Simulation summary

Calculations on tetragonal V2CoAl (#139) with r2SCAN yield a ΔE_hull of 55 meV/atom, a cohesive energy Ec of 4.72 eV atom⁻¹, a density of states at the Fermi level of 0.63 per eV per atom, a γ_bare of 5.96 mJ/(mol K²) and a density of 6.18 g/cm³.